First-principles data

Compound; Symmetry; System; Theory; Result
Zr2CoNi3Ge3; Amm2; -1% biaxial strain parallel to (001); r²SCAN; "first-shell Ni bond distance (max.) 2.915 Å; out-of-plane strain ε⊥ for the (001) orientation 0.759 %"
orthorhombic NiGe; Pnma; uniaxial strain ∥ [001]: -0.5%; r²SCAN; "first-shell Ni bond distance (max.) 2.804 Å; average transverse strain 0.145 %"